DFT results

| Formula | Space group | Functional | Remark | Result |
|---|---|---|---|---|
| La1 O6 Sb1 Ti2 | #8 | SevenNet-l3i5 (machine-learned potential) | - | cell volume V 259.3 Å³; number of formula units Z 2; volume per atom 12.97 Å³ |
| Mn3CoB4 | Pm | DFT-r2SCAN | - | cell volume V (8 atoms) 65.36 Å³ |
| Ag4 Cu1 | #166 | MACE-MPA-0 (machine-learned potential) | - | cell volume V (hexagonal axes) 254.0 Å³; number of formula units Z 3 |
| TaAs2 | I4/mmm | PET-MAD-S 1.6 (machine-learned potential) | - | cell volume V 100.0 Å³; number of formula units Z 2 |
| Cr1 Rb1 Se2 | #160 | DFT-r2SCAN | - | cell volume V (hexagonal axes) 298.6 Å³; number of formula units Z 3; volume per atom 24.88 Å³ |
| Cl2 K1 Na1 | #123 | DFT-PBEsol | - | cell volume V 106.5 Å³; number of formula units Z 1 |
| O2 Pt1 S2 Sr2 | #44 | MACE-MPA-0 (machine-learned potential) | - | cell volume V (14 atoms) 276.9 Å³; volume per atom 19.78 Å³ |
| Ga2 S6 Sr3 | #139 | DFT-r2SCAN | - | cell volume V 527.1 Å³; number of atoms in the cell 22; volume per atom 23.96 Å³ |
| Ag3 In2 Zr3 | #25 | PET-OMat-S (machine-learned potential) | doubtful: it relaxed to a cell whose proportions differ from the given one's by over 8% | cell volume V 168.4 Å³; number of atoms in the cell 8 |
| Cl4 Sn1 Yb1 | #10 | DFT-r2SCAN | - | cell volume V (6 atoms) 180.4 Å³ |
| Cd3 Hg1 Se8 Zn4 | #160 | DFT-HSE06 | - | cell volume V (hexagonal axes) 1251 Å³; number of atoms in the cell 48 |
| Ag3UI2Cl6 | C2/m | r²SCAN+U | - | cell volume V (24 atoms) 731.5 Å³ |
| Ni1 Pb3 Sr1 | #107 | DFT-r2SCAN | - | cell volume V (Z = 2) 272.8 Å³ |
| Cu1 Mo2 | #139 | TPSS | - | cell volume V (Z = 2) 87.29 Å³; volume per atom 14.55 Å³ |
| L12 Pt$_3$Al | - | PET-MAD-S 1.6 (machine-learned potential) | - | cell volume V (Z = 1) 59.20 Å³ |
| NbAs2 | P6422 | PET-OMat-S (machine-learned potential) | - | cell volume V (Z = 3) 154.1 Å³; volume per atom 17.13 Å³ |